Computed values

Y$_{3}$Ag$_{4}$InS$_{8}$ [R$\bar{3}$m] by r2SCAN+rVV10 → rms atomic displacement of silver per Cartesian direction at 0 K 0.057 Å, rms atomic displacement of yttrium per Cartesian direction at 0 K 0.044 Å, rms atomic displacement of indium per Cartesian direction at 0 K 0.042 Å, rms atomic displacement of sulfur per Cartesian direction at 0 K 0.055 Å
NaZr$_{2}$(PO$_{4}$)$_{3}$ [R$\bar{3}$c] by DFT-r2SCAN → hole effective mass in the ab plane 1.6 m0, c-axis hole effective mass 7.0 m0
Mg$_{2}$CoBr$_{6}$ [P$\bar{3}$1m] by r2SCAN+U+rVV10 → maximum local spin magnetic moment μ$_{spin}$ within a sphere 2.67 μ_B
ordered Mg$_{0.5}$Zn$_{0.5}$O [I$\bar{4}$2d] by DFT-r2SCAN → energy above the ground-state hull 69 meV atom⁻¹, E$_{coh}$ per atom 4.45 eV atom⁻¹, volumetric mass density 4.28 g/cm3
Sr3Mg2Cu2As4 [P-3m1], Cu vacancy by DFT-HSE06 → ε(0/-1) − E$_{v}$ 0.02 eV, E$_{c}$ − ε(0/-1) 0.98 eV
Ti$_{3}$GaO [Cmcm] by DFT-r2SCAN → Ti 3d contribution to N(E$_{F}$) in states per eV per Ti atom 0.97, Ga 4s contribution to N(E$_{F}$) in states per eV per Ga atom 0.012, Ga 4p contribution to N(E$_{F}$) in states per eV per Ga atom 0.15, O 2p contribution to N(E$_{F}$) in states per eV per O atom 0.042
HfTiN [Pmn2$_{1}$] by DFT-r2SCAN → principal component of the electric field gradient at the hafnium site 21.4 ×10²¹ V/m², quadrupole asymmetry parameter for hafnium 0.28, magnitude of C$_{Q}$(Hf) 1747 MHz, highest Hf NQR frequency 371 MHz, principal component of the electric field gradient at the titanium site 4.52 ×10²¹ V/m², quadrupole asymmetry parameter for titanium 0.79
Ba2SrCa7Mg2 [I4mm] by BEEF-vdW → V/N 44 A^3/atom
LuInN$_{2}$ [P3m1], temperature: 300 by Boltzmann equation in r2SCAN → average κ$_{L}$ at room temperature (BTE, r2SCAN) 19.15 W/mK, smallest principal value of the lattice thermal conductivity tensor at room temperature from the Boltzmann transport equation with r²SCAN 13.47 W/mK, ratio of largest to smallest principal lattice thermal conductivity at room temperature from the phonon Boltzmann equation at the r²SCAN level 1.63, average frequency-normalised phonon broadening at room temperature at the r2SCAN level 1.3 %, off-diagonal fraction κ$_{OD}$/κ$_{L}$ at room temperature (BTE, r2SCAN) 0.46 %
GeSi2As [P-3m1] by DFT-HSE06 → calculated direct gap E$_{g}$^dir 1.27 eV
Sm3Fe5O12 [Ia-3d] by r2SCAN+U → V/N 12 A^3/atom
TaW$_{2}$SnS$_{8}$ [P3m1], +3% [11$\bar{2}$0] uniaxial strain by rev-vdW-DF2 → V/N 20 A^3/atom
Sc$_{5}$RuPd$_{4}$ [P4/mmm] by DFT-r2SCAN → bulk modulus B 127 GPa
Al$_{32}$AsP$_{31}$ [Pm] by DFT-r2SCAN → enthalpy of formation -0.7 eV atom⁻¹
LaY$_{2}$SnN [P4/mmm] by DFT-r2SCAN → Fermi-level DOS including spin-orbit effects 0.65 per eV per atom
Y$_{2}$MnRh$_{3}$ [R$\bar{3}$m] by DFT-r2SCAN → net magnetization 0.0 μB/atom